First-principles data

With r²SCAN+U, we obtain for monoclinic FeKO$_8$Se$_2$ in #12 a maximum sphere-projected spin moment of 4.03 Bohr magnetons.